First-principles data

DFT (PBEsol) predicts that TiTa2C [P4/nmm, no. 129] has an E_form of -0.40 eV per atom.
r2SCAN meta-GGA gives dicobalt nitride [P-31m, no. 162] a ρ × λ (worst axis) of 18.9 ×10⁻¹⁶ Ω m².
r2SCAN meta-GGA gives ZrTaC2 [R-3m, no. 166] an average Bader charge of Zr of 1.96 e, an average Bader charge of Ta of 2.04 e and an average Bader charge of C of -2.00 e.
r2SCAN+rVV10 predicts that TlCdIBr2 [P21/m, no. 11] has an energy above hull (E_hull) of 58 meV per atom, a cohesive energy of 2.49 eV per atom, a theoretical density of 5.78 g/cm³ and an E_form (SOC) of -0.831 eV per atom.
r2SCAN shifted to the HSE06 gap predicts that Sr11Ge4N6 [P4/nbm, no. 125] has a calculated E_onset − Eg of 0.32 eV, a direct-transition absorption onset at α = 10 × 10⁴ cm⁻¹ of 0.98 eV, a coefficient of direct absorption for 589 nm light of 27 per μm and a theoretical maximum power conversion efficiency of a 0.5 μm thick solar cell from direct absorption of 9.4 %.
r2SCAN with HSE06 band edges predicts that Pr_Zn in tetragonal zinc orthotitanate (Wyckoff 4c, x = 0.25, y = 0.25, z = 0.62) (remark: further charges may be stable) has a number of unpaired non-4f electrons (q = +1) of 0.00 and a number of unpaired non-4f electrons (q = 0) of 1.
r2SCAN+rVV10 gives Ba4HfS6 [R-3c, no. 167] a closest Hf–S contact distance of 2.57 Å and a closest Ba–S contact distance of 3.08 Å.
r2SCAN meta-GGA predicts that WNi4P16 [C2/c, no. 15] has a B0 of 139 GPa.
r2SCAN+rVV10 predicts that C14H13N3O7 [P-1, no. 2] has a volume of 9.2 Å³ per atom.
r2SCAN meta-GGA gives Ga2AsSb [Cm] (remark: without LO-TO splitting) a highest Γ-point phonon frequency of 255 cm-1.
r2SCAN meta-GGA gives Sr2Pt4Zn3Ge [P-4m2, no. 115] an ε2^inter(3 eV) of 9.3 and an ε2^inter(5 eV) of 4.8.
r2SCAN meta-GGA predicts that V_Nb⁰ in Nb21S8 [I4/m, no. 87] (lattice site 2a (0 0 0), μ_Nb at the Nb-rich limit) has a formation energy without structural relaxation of 1.17 eV and a change in total magnetic moment of 0.0 μB.
PBEsol+DMFT predicts that Cs2Rh2NiS4 [Cm, no. 8] has a largest long-lived d-shell local moment in the paramagnetic state of 0.265 μB and a maximum instantaneous local moment of a d shell of 1.236 μB.
r2SCAN meta-GGA predicts that Co2Rh [Pnma, no. 62] has a volume of 12.0 Å³ per atom.
r2SCAN meta-GGA gives ZnBeSe2 [Pna21] an elastic constant C44 of 34.7 GPa, an elastic constant C55 of 33.8 GPa and an elastic constant C66 of 40.9 GPa.
r2SCAN meta-GGA gives sphalerite zinc(II) selenide (absolute temperature 300 K) a lattice heat conductivity of 20 W/m-K, a κ_lat without phonon-isotope scattering of 21 W/m-K, a phonon thermal conductivity for a grain size of 100 nm of 8.8 W/m-K, a lattice thermal diffusivity αL of 11 mm²/s, a volumetric heat capacity at constant volume of 1.73 MJ/(m³ K) and a specific-heat-weighted anharmonic phonon linewidth in percent of frequency of 0.96. Experiment gives it a thermal conductivity of 18 W/(m K) (300 K, CVD material).
r2SCAN meta-GGA gives magnesium scandium sulfide [C2/m, no. 12] a B0 of 67 GPa.
HSE06 with spin-orbit coupling where it matters, over all directions gives TlIn2GaTe4 [I222, no. 23] an average electron effective mass of 0.56 m_0.
HSE06 hybrid DFT gives NiInTiS3 [P21/m, no. 11] a maximum absolute local magnetic moment on Ni (atomic-sphere integration) of 0.96 μB.
r2SCAN meta-GGA gives La6IrAg5 [Cmmm] a G of 14.5 GPa, an elastic modulus of 40.2 GPa, a Poisson's ratio (μ) of 0.39, a theoretical density of 8.08 g/cm³, a hydrostatic bulk modulus of 59.4 GPa and a universal anisotropic index of 0.05.
DFT (PBEsol) gives Ga2AlP2As [Cm] (+0.8% uniaxial strain along [100]) a wavenumber of the lowest-lying optical phonon at the Brillouin zone centre (negative if imaginary) of 64.05 cm-1.
DFT-LDA predicts that Pb5S2I6 [C2/m] has a calculated minimum direct energy gap of 1.58 eV. In experiments on it, the optical gap is 2.0 eV (single crystal, 298 K, approximate value, reflectance).
r2SCAN meta-GGA gives Na2LiTlF6 [P21/c] a closest Li–F contact distance of 2.00 Å, a closest Tl–F contact distance of 2.17 Å and a closest Na–F contact distance of 2.28 Å.
r2SCAN meta-GGA gives Ti5PdPt4 [P4/mmm, no. 123] a magnetic moment of 0.00 Bohr magnetons per atom.